Calculated properties

compound & symmetry & method & result \\
\hline
O$_{3}$PbTi & R$\bar{3}$, rhombohedral & DFT (r2SCAN) & cell volume V (hexagonal axes) 490.8 Å³; number of formula units Z 6 \\
rocksalt AlAs & - & DFT-PBEsol & unit cell volume 145.1 Å³; number of formula units Z 4; volume per atom 18.14 Å³ \\
Cu$_{3}$GaNi & Cmcm, orthorhombic & DFT (r2SCAN) & unit cell volume (20 atoms) 238.6 Å³ \\
Cs4Al2O5 & P-3m1 & DFT (r2SCAN) & conventional cell volume 231.6 Å³; number of atoms in the cell 11; volume per atom 21.05 Å³ \\
BiGe$_{2}$SbTe$_{5}$ & Cm, monoclinic & PET-OMat-S (machine-learned potential) & conventional cell volume (18 atoms) 598.0 Å³ \\
B$_{4}$Cr$_{3}$ & Immm, orthorhombic & DFT (r2SCAN) & unit cell volume (14 atoms) 114.8 Å³; volume per atom 8.200 Å³ \\
CdS$_{3}$Te$_{2}$Zn$_{4}$ & Imm2, orthorhombic & PET-OMat-S+D3(BJ) (machine-learned potential) & volume of the conventional unit cell (20 atoms) 477.1 Å³ \\
B$_{2}$Ga$_{2}$In$_{3}$P$_{7}$ & R3m, rhombohedral & DFT (r2SCAN) & cell volume (hexagonal axes, Z = 3) 842.9 Å³; volume per atom 20.07 Å³ \\
As$_{6}$InSi$_{18}$ & P1, triclinic & DFT (r2SCAN) & unit-cell volume 531.0 Å³; number of formula units Z 1 \\
InNbO3 & Pca21 & r2SCAN+rVV10 & conventional cell volume (Z = 4) 285.4 Å³ \\
kesterite-type Cu$_{2}$S$_{4}$SnZn & - & CHGNet 0.3.0 (machine-learned potential) & unit cell volume 325.7 Å³; number of formula units Z 2 \\
BeCdSe$_{2}$ & Pmc2$_{1}$, orthorhombic & r2SCAN+D3(BJ)-ATM & unit cell volume (8 atoms) 176.8 Å³; volume per atom 22.10 Å³ \\
Ba2Zr7O16 & R-3 & hybrid DFT (HSE06) & volume of the conventional unit cell (hexagonal axes) 978.8 Å³; number of atoms in the cell 75; volume per atom 13.05 Å³ \\
AsGe$_{2}$N$_{4}$Tl & I$\bar{4}$, tetragonal & DFT (LDA) & volume of the conventional unit cell (Z = 2) 218.4 Å³ \\
Cr$_{2}$Se$_{4}$V & C2/m, monoclinic & DFT (r2SCAN) & unit cell volume 274.5 Å³; number of formula units Z 2 \\
AgGa$_{5}$Se$_{8}$ & P1, triclinic & r2SCAN+rVV10 & unit cell volume 1707 Å³; number of atoms in the cell 70 \\
V$_{5}$W$_{4}$ & P$\bar{3}$m1, trigonal & mBEEF & unit cell volume 126.3 Å³; number of formula units Z 1; volume per atom 14.03 Å³ \\
CaF$_{4}$Mg & Cmc2$_{1}$, orthorhombic & PET-OMat-S+D3(BJ) (machine-learned potential) & volume of the conventional unit cell (24 atoms) 303.2 Å³ \\
GaGeS & C2/m & rev-vdW-DF2 & unit cell volume (Z = 4) 271.8 Å³ \\
CuIn2 & P4/mmm & PET-OMat-S (machine-learned potential) & cell volume V (Z = 1) 65.91 Å³; volume per atom 21.97 Å³ \\
CuHg2GaSe4 & Aem2 & DFT (r2SCAN) & cell volume V (Z = 4) 813.4 Å³ \\
TaNbMo2 & Imm2 & PET-OMat-S (machine-learned potential) & unit cell volume 135.4 Å³; number of formula units Z 2; volume per atom 16.92 Å³ \\
NaOH & Imm2 & DFT (r2SCAN) & unit cell volume 58.62 Å³; number of formula units Z 2 \\
Cl$_{6}$Na$_{4}$Sn & Cmcm, orthorhombic & DFT (r2SCAN) & unit cell volume 1034 Å³; number of formula units Z 4; volume per atom 23.51 Å³ \\